Calculated properties

- Sr₃Sc₂O₆ [I4/mmm]: GW (G₀W₀@r²SCAN) calculated E_g^dir 4.67 eV, quasiparticle weight at the valence band maximum 0.76, CBM quasiparticle weight Z 0.83, calculated SOC-corrected band gap 4.67 eV, calculated E_g^dir (with SOC) 4.67 eV
- CaB₄S₇ [Pmn2₁], Fe incorporated on the Ca sublattice: r²SCAN with HSE06 band edges PL FWHM (300 K, hole capture, initial charge -1) 0.36 eV
- Ca₃SbP [Pnma]: r²SCAN+rVV10 (remark: without LO-TO splitting) ω_max(Γ) 314 cm^-1
- IrNb3S6 [P6322]: DFT (r2SCAN) Re(ε) at 633 nm 9.6, Im(ε) at 633 nm 14